HSE06 predicts that HfTiAu2 (space group C2/m) has a unit cell volume of 292.3 Å³, a number of formula units Z of 4 and a volume per atom of 18.27 Å³.

revTPSS predicts that Yb3InO (space group Pm-3m) has a unit cell volume (Z = 1) of 106.5 Å³.

r2SCAN+D4 gives CdCl2 (cadmium(II) chloride) (space group P-31m) a unit cell volume of 218.0 Å³ and a number of formula units Z of 3.

r2SCAN gives YZrO2N (space group Ibca) a unit cell volume of 1118 Å³, a number of formula units Z of 16 and a volume per atom of 13.97 Å³.

PBE predicts that cristobalite-type boron arsenate has a unit cell volume of 143.8 Å³, a number of formula units Z of 2 and a volume per atom of 11.98 Å³.

r2SCAN+U predicts that YCuO2 (space group C2/m) has a unit cell volume (Z = 8) of 525.4 Å³ and a volume per atom of 16.42 Å³.

r2SCAN predicts that Mn4RhIr (space group P4/mmm) has a unit cell volume (6 atoms) of 84.30 Å³ and a volume per atom of 14.05 Å³.

r2SCAN predicts that Na4(CO3)F2 (space group C2) has a unit cell volume of 247.6 Å³, a number of atoms in the cell of 20 and a volume per atom of 12.38 Å³.